MnRu4AlB2 in R-3m by DFT (r2SCAN) => unit cell volume (hexagonal axes) 287.5 Å³, number of formula units Z 3
SrTa3C6 in R3m by PET-MAD-S 1.6 (machine-learned potential) => unit cell volume (hexagonal axes, Z = 3) 372.6 Å³, volume per atom 12.42 Å³
InBN2 in P-6m2 by vdW-DF2 => unit cell volume 69.69 Å³, number of formula units Z 1
Ca3Cr2O4Br2 in I4/mmm by r²SCAN+rVV10 => unit cell volume (Z = 2) 348.3 Å³
Cd7S4TeSe2 in Cm by SevenNet-l3i5 (machine-learned potential) => unit cell volume (Z = 2) 798.6 Å³, volume per atom 28.52 Å³
FrAuI2Cl in I4/mmm by DFT-PBEsol => unit cell volume (20 atoms) 745.2 Å³
ordered Cs0.4Li0.6Br in C2/m by hybrid DFT (HSE06) => unit cell volume 638.0 Å³, number of atoms in the cell 20
Ba3ScZr2O8F in P4mm by hybrid DFT (HSE06) => unit cell volume 220.5 Å³, number of formula units Z 1, volume per atom 14.70 Å³
Ca2Rh3Sb in R-3m by DFT-PBEsol => unit cell volume (hexagonal axes) 335.5 Å³, number of atoms in the cell 18, volume per atom 18.64 Å³
HfAl2Mn3 in P4/mmm by MACE-MPA-0 (machine-learned potential) => unit cell volume (Z = 1) 85.47 Å³
V6Mo3Mn2Cr in Cmmm by DFT (r2SCAN) => unit cell volume (Z = 2) 314.5 Å³
Ti2Se3 in R-3c by DFT (r2SCAN) => unit cell volume (hexagonal axes, Z = 6) 622.0 Å³
RbTaCl6 in C2/m by hybrid DFT (HSE06) => unit cell volume 504.3 Å³, number of formula units Z 2
UMn2Ge2 in I4/mmm by DFT (LDA) => unit cell volume (Z = 2) 152.7 Å³, volume per atom 15.27 Å³
CaAuLi3 in I4mm by MACE-MPA-0 (machine-learned potential) => unit cell volume (Z = 2) 229.6 Å³
NaAlSnTe2Se2 in C2 by DFT-PBEsol => unit cell volume 449.4 Å³, number of atoms in the cell 14
Ni2InGa2 in P-3m1 by DFT (r2SCAN) => unit cell volume (Z = 1) 75.50 Å³
La2ScInO6 in Fm-3m by MACE-MPA-0 (machine-learned potential) => unit cell volume (Z = 4) 559.9 Å³
AlW8 in I4/mmm by EAM (force field) => unit cell volume (Z = 2) 289.9 Å³, volume per atom 16.10 Å³
C14 CaMg2 by DFT-PBEsol => unit cell volume (Z = 4) 331.4 Å³
LiAg(BF4)2 in P-3m1 by DFT (r2SCAN) => unit cell volume (Z = 1) 142.9 Å³
HfAg in P4/nmm by BEEF-vdW => unit cell volume (Z = 2) 79.92 Å³
Cs12Bi3Sb in Pm-3m by DFT-PBE => unit cell volume 850.8 Å³, number of atoms in the cell 16
In5Sb4As in R3m by DFT (LDA) => unit cell volume (hexagonal axes) 972.4 Å³, number of formula units Z 3, volume per atom 32.41 Å³